[DFT-r2SCAN] LaIr₂P₂ (P4/nmm): main component V_zz of the EFG tensor at La = -0.94 ×10²¹ V/m², EFG asymmetry parameter η at the La site = 0.00, La quadrupolar coupling constant C_Q (absolute value) = 4.67 MHz, frequency of the uppermost La NQR line = 1.00 MHz
[DFT-r2SCAN] Y₆NSe₃S₂ (C2/m): main component V_zz of the EFG tensor at N = 0.18 ×10²¹ V/m², EFG asymmetry parameter η at the N site = 0.68, N quadrupolar coupling constant C_Q (absolute value) = 0.089 MHz, frequency of the uppermost N NQR line = 0.082 MHz, main component V_zz of the EFG tensor at S = -0.99 ×10²¹ V/m², EFG asymmetry parameter η at the S site = 0.01
[DFT-r2SCAN] Ti₂Nb₃Pd (P1̄): main component V_zz of the EFG tensor at Pd = 2.31 ×10²¹ V/m², EFG asymmetry parameter η at the Pd site = 0.71, Pd quadrupolar coupling constant C_Q (absolute value) = 36.8 MHz, frequency of the uppermost Pd NQR line = 10.2 MHz
[r²SCAN+U] CaNiTi(PO4)3 (R3c): main component V_zz of the EFG tensor at Ca = -5.36 ×10²¹ V/m², EFG asymmetry parameter η at the Ca site = 0.00, Ca quadrupolar coupling constant C_Q (absolute value) = 5.29 MHz, frequency of the uppermost Ca NQR line = 1.13 MHz, main component V_zz of the EFG tensor at Ni = 0.26 ×10²¹ V/m², EFG asymmetry parameter η at the Ni site = 0.00
[DFT-r2SCAN] Cr₂MnC (Cmcm): main component V_zz of the EFG tensor at Cr = -2.32 ×10²¹ V/m², EFG asymmetry parameter η at the Cr site = 0.10, Cr quadrupolar coupling constant C_Q (absolute value) = 8.40 MHz, frequency of the uppermost Cr NQR line = 4.21 MHz, main component V_zz of the EFG tensor at Mn = 1.68 ×10²¹ V/m², EFG asymmetry parameter η at the Mn site = 0.69
[DFT-r2SCAN] Y₈P₃Se₄S (R3̄m): main component V_zz of the EFG tensor at P = -0.38 ×10²¹ V/m², EFG asymmetry parameter η at the P site = 0.28, main component V_zz of the EFG tensor at S = 0.45 ×10²¹ V/m², EFG asymmetry parameter η at the S site = 0.00, S quadrupolar coupling constant C_Q (absolute value) = 0.758 MHz, frequency of the uppermost S NQR line = 0.379 MHz
[r²SCAN+rVV10] antiperovskite Sr₃SnO: main component V_zz of the EFG tensor at Sr = -6.78 ×10²¹ V/m², EFG asymmetry parameter η at the Sr site = 0.00, Sr quadrupolar coupling constant C_Q (absolute value) = 50.0 MHz, frequency of the uppermost Sr NQR line = 8.33 MHz, main component V_zz of the EFG tensor at Sn = 0.00 ×10²¹ V/m², main component V_zz of the EFG tensor at O = 0.00 ×10²¹ V/m²
[DFT-r2SCAN] Y₂MgRh₃ (P3̄m1): main component V_zz of the EFG tensor at Mg = -0.14 ×10²¹ V/m², EFG asymmetry parameter η at the Mg site = 0.00, Mg quadrupolar coupling constant C_Q (absolute value) = 0.687 MHz, frequency of the uppermost Mg NQR line = 0.206 MHz